Crystal	Space group	Theory	Result
tetragonal Ir1 Ta1	No. 123	PET-OMat-S (machine-learned potential)	volume of the unit cell 32.27 Å³; number of atoms in the cell 2; volume per atom 16.13 Å³
TiCrIrGa	F-43m	r2SCAN	volume of the unit cell 225.9 Å³; number of atoms in the cell 16
orthorhombic As1 Bi4 O4 Te1	No. 65	r2SCAN	volume of the unit cell 395.8 Å³; number of atoms in the cell 20
monoclinic ordered Ga0.6Al0.4As0.8P0.2	No. 8	PBE+D3(BJ)	volume of the unit cell (20 atoms) 450.0 Å³; volume per atom 22.50 Å³